When AlInN2 [Pmc2_1] is calculated with PET-OMAD-S (machine-learned potential), the Debye temperature from elastic constants is 528.6 K. We ran r2SCAN on Y2SbSe [R-3m] and found that its Debye temperature from elastic constants is 301.7 K. We ran PBEsol on VMgO2 [C2/m] and found that its Debye temperature from elastic constants is 749.7 K. When In2Ga3Sb2As3 [Imm2] is calculated with PBEsol, the Debye temperature from elastic constants is 252.7 K. When Ga2LaAg3O6 [C2/m] is calculated with PBEsol, the Debye temperature from elastic constants is 325.4 K. When CsSbSTe [R3m] is calculated with PBEsol, the Debye temperature from elastic constants is 189.5 K. When Zn4Mg2SeTe5 [P3m1] is calculated with PBEsol, the Debye temperature from elastic constants is 206.3 K. When Al3Pt4Ge [Pm] is calculated with PET-OMAD-S (machine-learned potential), the Debye temperature from elastic constants is 255.9 K.